According to r2SCAN+U, monoclinic silver plutonium bromide (Ag<sub>3</sub>PuBr<sub>7</sub>) in No. 8 has a band centre from the valence band top (filled shells, Br 4p) of -2.27 eV. At the r2SCAN+rVV10 level, monoclinic rubidium silver neptunium sulfide (Rb<sub>2</sub>Ag<sub>2</sub>NpS<sub>4</sub>) in No. 12 shows a band centre from the valence band top (filled shells, Np 5f) of -0.92 eV, an electrons per atom (filled shells, S 3p) of 4.8 and a band centre from the valence band top (filled shells, S 3p) of -2.44 eV. At the r2SCAN+rVV10 level, triclinic C<sub>8</sub>H<sub>22</sub>MnSi<sub>2</sub> in No. 2 shows a band centre from the valence band top (filled shells, H 1s) of -4.99 eV. At the r2SCAN+rVV10 level, cubic silver indium zirconium telluride (Ag<sub>3</sub>InZrTe<sub>4</sub>) in No. 215 shows a band centre from the valence band top (filled shells, Zr 4d) of -2.18 eV, an electrons per atom (filled shells, Te 5s) of 1.8, a band centre from the valence band top (filled shells, Te 5s) of -11.00 eV, an electrons per atom (filled shells, Te 5p) of 4.5 and a band centre from the valence band top (filled shells, Te 5p) of -2.47 eV. At the r2SCAN+rVV10 level, RbTl2BiBr6 in R3 shows a band centre from the valence band top (filled shells, Bi 6s) of -9.33 eV, an electrons per atom (filled shells, Bi 6p) of 2.0, an electrons per atom (filled shells, Br 4p) of 5.4 and a band centre from the valence band top (filled shells, Br 4p) of -1.37 eV. At the r2SCAN+rVV10 level, monoclinic RbSnICl<sub>2</sub> in No. 11 shows a band centre from the valence band top (filled shells, I 5p) of -1.52 eV, an electrons per atom (filled shells, Cl 3p) of 5.5 and a band centre from the valence band top (filled shells, Cl 3p) of -2.70 eV. At the r2SCAN+U+rVV10 level, monoclinic thallium cadmium manganese chloride (TlCdMnCl<sub>5</sub>) in No. 15 shows a band centre from the valence band top (filled shells, Mn 3d) of -2.51 eV, an electrons per atom (filled shells, Cl 3p) of 5.6 and a band centre from the valence band top (filled shells, Cl 3p) of -1.96 eV. According to r2SCAN+rVV10, monoclinic cesium copper zirconium bromide (CsCuZrBr<sub>6</sub>) in No. 5 has a band centre from the valence band top (filled shells, Br 4p) of -2.71 eV. At the r2SCAN+rVV10 level, LiAg2Bi3Se6 in C2/m shows a band centre from the valence band top (filled shells, Se 4p) of -2.84 eV. At the r2SCAN+rVV10 level, KNaCe2Se4 in P2/m shows a band centre from the valence band top (filled shells, Se 4p) of -2.76 eV. At the r2SCAN level, Cu2CoSiS4 in Pmn21, orthorhombic shows a band centre from the valence band top (filled shells, S 3p) of -4.44 eV. At the r2SCAN+rVV10 level, cubic gallium molybdenum telluride (GaMo<sub>4</sub>Te<sub>8</sub>) in No. 216 shows a band centre from the valence band top (filled shells, Te 5s) of -11.44 eV, an electrons per atom (filled shells, Te 5p) of 4.1 and a band centre from the valence band top (filled shells, Te 5p) of -3.12 eV. According to r2SCAN+rVV10, monoclinic K<sub>2</sub>NbBr<sub>2</sub>Cl<sub>4</sub> in No. 12 has a band centre from the valence band top (filled shells, Cl 3p) of -4.09 eV. According to r2SCAN+rVV10, orthorhombic lead cadmium telluride (PbCd<sub>4</sub>Te<sub>5</sub>) in No. 44 has a band centre from the valence band top (filled shells, Te 5s) of -10.88 eV, an electrons per atom (filled shells, Te 5p) of 4.9 and a band centre from the valence band top (filled shells, Te 5p) of -2.14 eV. According to r2SCAN+rVV10, orthorhombic BaCeAuSe<sub>2</sub>S in No. 63 has a band centre from the valence band top (filled shells, Au 5d) of -4.58 eV, an electrons per atom (filled shells, Se 4p) of 4.9, a band centre from the valence band top (filled shells, Se 4p) of -3.03 eV, an electrons per atom (filled shells, S 3p) of 4.8 and a band centre from the valence band top (filled shells, S 3p) of -3.89 eV. According to r2SCAN+rVV10, Cs2NbAtBr5 in Fmm2 has a band centre from the valence band top (filled shells, Br 4p) of -3.10 eV. At the r2SCAN+rVV10 level, PbSCl in C2/m shows a band centre from the valence band top (filled shells, Cl 3p) of -3.38 eV. According to r2SCAN+rVV10, monoclinic rubidium zirconium telluride (Rb<sub>2</sub>ZrTe<sub>3</sub>) in No. 15 has a band centre from the valence band top (filled shells, Te 5p) of -1.64 eV. At the r2SCAN+rVV10 level, orthorhombic thallium mercury chloride (Tl<sub>2</sub>HgCl<sub>4</sub>) in No. 55 shows a band centre from the valence band top (filled shells, Cl 3p) of -2.04 eV. At the r2SCAN+U level, CsPuBr2Cl6 in P-1, triclinic shows a band centre from the valence band top (filled shells, Br 4p) of -1.77 eV, an electrons per atom (filled shells, Cl 3p) of 5.3 and a band centre from the valence band top (filled shells, Cl 3p) of -1.81 eV. According to r2SCAN+rVV10, K6AlBi3 in P21/m, monoclinic has a band centre from the valence band top (filled shells, Bi 6p) of -1.15 eV. At the r2SCAN level, monoclinic NaCdSbS<sub>3</sub> in No. 15 shows a band centre from the valence band top (filled shells, S 3p) of -2.21 eV. At the r2SCAN+rVV10 level, orthorhombic La<sub>2</sub>Te<sub>2</sub>S in No. 36 shows a band centre from the valence band top (filled shells, Te 5p) of -1.48 eV, an electrons per atom (filled shells, S 3p) of 4.7 and a band centre from the valence band top (filled shells, S 3p) of -2.26 eV. According to r2SCAN+rVV10, monoclinic palladium neptunium bromide (PdNpBr<sub>6</sub>) in No. 12 has a band centre from the valence band top (filled shells, Br 4p) of -2.23 eV.